When hexagonal Sc2Co3Al (P6_3/mmc) is calculated with r2SCAN, the real part of the dielectric function at 633 nm is -3.0 and the imaginary part of the dielectric function at 633 nm is 20.
We ran r²SCAN+rVV10 on Sr2Ca4Bi3F2 (I4/mmm) and found that its real part of the dielectric function at 633 nm is 9.0 and its imaginary part of the dielectric function at 633 nm is 0.92.
We ran r2SCAN on hexagonal Sc4Al3 (P6/mmm) and found that its real part of the dielectric function at 633 nm is -4.3 and its imaginary part of the dielectric function at 633 nm is 22.
When 1T-ZrTe2 (P-3m1) is calculated with r²SCAN+rVV10, the real part of the dielectric function at 633 nm is -2.2 and the imaginary part of the dielectric function at 633 nm is 8.7.
When hexagonal Pr2Zn6Ge3 (P-62m) is calculated with r2SCAN, the real part of the dielectric function at 633 nm is 16 and the imaginary part of the dielectric function at 633 nm is 40.
We ran r2SCAN on orthorhombic SrRhPt (Imma) and found that its real part of the dielectric function at 633 nm is -10 and its imaginary part of the dielectric function at 633 nm is 19.
We ran r2SCAN on orthorhombic EuNpN3 (Imma) and found that its real part of the dielectric function at 633 nm is 13 and its imaginary part of the dielectric function at 633 nm is 6.0.
We ran r2SCAN on rhombohedral CuIn4SbS8 (R3m) and found that its real part of the dielectric function at 633 nm is 11 and its imaginary part of the dielectric function at 633 nm is 3.3.
We ran r²SCAN+rVV10 on monoclinic K2TlSeS (P2_1/m) and found that its real part of the dielectric function at 633 nm is 3.6 and its imaginary part of the dielectric function at 633 nm is 0.78.
We ran r2SCAN on hexagonal YFe4B (P6/mmm) and found that its real part of the dielectric function at 633 nm is -3.1 and its imaginary part of the dielectric function at 633 nm is 23.
When Ta2Pd9Au (P4/mmm) is calculated with r2SCAN, the real part of the dielectric function at 633 nm is 6.2 and the imaginary part of the dielectric function at 633 nm is 42.
When LaAuGa3 (Cmcm) is calculated with r2SCAN, the real part of the dielectric function at 633 nm is -2.3 and the imaginary part of the dielectric function at 633 nm is 24.